Computed values

γ-ZrNiH₃ | r²SCAN | plasma energy: 3.97 eV | root-mean-square Fermi velocity: 4.38 ×10⁵ m/s | ρ_0 × λ: 14.4 ×10⁻¹⁶ Ω m² | ħω_p,min: 3.45 eV | ω_p,max: 4.38 eV | ρ × λ (best axis): 11.8 ×10⁻¹⁶ Ω m²
TaWS₂Se₂ (Pm, no. 6), Cl replacing Se (Cl_{Se}) (site 1 of 4), substituted fraction x = 1/8 | LDA (remark: doubtful: it includes the strain energy of another functional's geometry) | ΔE_sub: -0.41 eV
BaGdCo₂O₅ (P4/mmm, no. 123) | r²SCAN+U | N(E_F): 0.10 per eV per atom
Li2CdGeO4 (Pmn21) | r²SCAN+rVV10 | shear modulus G: 37 GPa | elastic modulus: 97 GPa
ZnSnₓSi₁₋ₓP₂ (x = 0.25) (I4̄2d, no. 122), statistically disordered mixed crystal | r²SCAN | formation enthalpy: -0.36 eV/atom
Zr₂S (P6₃/mmc, no. 194), uniaxially strained by +0.75% along [0001] | LDA | lowest optical-branch frequency at the BZ center (negative for an imaginary mode): 76.20 1/cm
Cs₂Au₂SnS₄ (Fddd, no. 70), (010) surface plane, terminated by 2 S over Cs₂Au₂Sn | r²SCAN+rVV10 | surface formation energy: 0.32 J/m2
CuAg₂₄Sn₇ (Imm2, no. 44) | r²SCAN | mean atomic volume: 18.5 Å3/atom
Y₃SnSe₂ (C2/c, no. 15) | r²SCAN | median-to-maximum ratio of the plasma frequencies along the three principal axes: 0.99 | solar absorption efficiency of a flat surface: 60 % | visible light transmittance of a film 200 nm thick: 0.00 % | plasmonic quality factor −ε_1/ε_2 at 555 nm: 0.00 | R at 555 nm: 35 % | ΔR between polarizations at 555 nm: 1 points
Tl₄MnSnF₁₂ (R3̄m, no. 166) | PBEsol | magnetic moment: 0.17 Bohr magnetons per atom
K₂PdF₅ (P4/mmm, no. 123) | r²SCAN | effective mass of electrons: 1.60 mₑ
RbNaS (P6̄m2, no. 187) | MACE-MPA-0 (machine-learned potential) (remark: without LO-TO splitting) | highest Γ-point phonon frequency: 261 1/cm
LaMg3Zn (P21/m) | r²SCAN | lightness in the CIE L*a*b* color space: 86 | color coordinate a*: -1 | CIELAB b*: 3 | chroma C*: 3
Y₃Ag₃TeS₈ (R3̄m, no. 166) | r²SCAN | rate of change of the band gap with pressure: -59.2 meV/GPa | calculated dE_g/d ln V: 3.40 eV | calculated volume deformation potential of the minimum direct band gap: 2.72 eV | incompressibility K: 57.3 GPa
Li₃CaLuSiN₄ (C2/m, no. 12) | r²SCAN | mean atomic volume: 10.6 Å3/atom
Cs₂RbSeF (P4/mmm, no. 123) | r²SCAN+SOC | spin-orbit splitting energy Δ_0 of the valence band: 0.31 eV | magnitude of the valence-band spin splitting: 0.00 meV | valence-band spin-splitting coefficient α: 0.00 eV Å | conduction-band spin splitting: 0.00 meV | spin-splitting strength α in the conduction band: 0.00 eV Å
K₂LaPuO₄ (P2/m, no. 10) | r²SCAN | energy above the convex hull: 3 meV per atom | cohesion energy: 5.32 eV/atom | mass density: 6.07 g/cc | heat of formation with spin-orbit effects included: -2.781 eV/atom
Li2In2GeSe6 (Cc) | BEEF-vdW | formation enthalpy: -0.70 eV/atom
m-GaTe | strained cells' levels (r²SCAN, without spin-orbit coupling) | deformation potential E_def of the valence band: 2.1 eV
CaMn₂P₂ (I4/mmm, no. 139) | HSE06 | optical permittivity ε_opt: 11.5 | refractive index (RI): 3.40 | birefringence Δn: 0.093 | optical reflectivity at photon energies below E_g: 0.297 | electronic polarizability: 17.0 Å³ per formula unit
monoclinic HfO₂ (P2₁/c, no. 14), Ba replacing Hf (Ba_{Hf}) | PBE0 (remark: the host may rearrange around Ba_Hf(0)) | metastable ε(0/1−) − E_v: 2.01 eV
Cc Cu₂SiSe₃(010)/F4̄3m InAs(110) interface | r²SCAN+rVV10 | work of separation W_sep: 0.49 J/m2 | shortest interatomic distance across the interface: 2.38 Å | interfacial dipole: 0.30 eV
Y₃IrO₆ (R3̄, no. 148), F replacing O (F_{O}), crystallographic site 18f, atomic coordinates (0.04, 0.21, 0.4) | r²SCAN with HSE06 band edges | 0–0 transition energy for electron capture starting from charge state 0: 1.97 eV | classical barrier height E_b for radiationless electron capture at defect charge 0: 0.03 eV
RbPbBr3 (Pnma) | r²SCAN+rVV10 | hole effective mass along the b axis: 1.4 mₑ | c-axis hole effective mass: 2.1 mₑ | effective hole mass parallel to a: 2.5 mₑ
ordered Ga₀.₂₅Al₀.₇₅N (Pm, no. 6), vacant N site (Va_{N}), at (0.88, 0, 0.34), Wyckoff 1a | DD-RSH-CAM (remark: further charges may be stable) | ε(3+/2+) − E_v: 1.22 eV | E_c − ε(3+/2+): 4.48 eV | ε(2+/1+) − E_v: 1.34 eV | E_c − ε(2+/1+): 4.35 eV | ε(1+/0) − E_v: 4.55 eV | E_c − ε(1+/0): 1.14 eV
Hf₄IrPt₃ (Pmm2, no. 25) | r²SCAN | spectral width of the indefinite-permittivity range: 0.00 eV | average imaginary part of the interband relative permittivity (800–2500 nm): 43
Ba₂FeTaO₆ (Fm3̄m, no. 225) | r²SCAN+U | formation enthalpy: -3.00 eV/atom
LaIrSiH (P4/nmm) | r²SCAN | absorption cross section per particle volume (C_abs/V) for a small sphere immersed in water, 400 to 700 nm: 15 μm²/μm³ | absorption cross section per particle volume (C_abs/V) for a small sphere immersed in water, 700 to 1350 nm: 6.2 μm²/μm³
luzonite Ga3AlAs4 (P-43m) | DD-r²SCANH with spin-orbit coupling | DD-r²SCANH direct–fundamental gap difference E_g,dir − E_g: 0.00 eV
K3Na3MgCl8 (R-3m) | r²SCAN+rVV10 | effective mass of electrons: 0.46 mₑ
Fm3̄m SnF₃(100)/Fm3̄m CsF(100) interface | r²SCAN+rVV10 | work of separation W_sep: 0.58 J/m2 | shortest interatomic distance across the interface: 2.10 Å | interfacial dipole: 3.65 eV
Pt₂NiCu₅ (R3m, no. 160) | optB88-vdW | DOS near E_F (about ±0.2 eV): 0.668 states/eV per atom | spin polarization near E_F: -39.44 % | largest atomic spin magnetic moment: 0.475 Bohr magnetons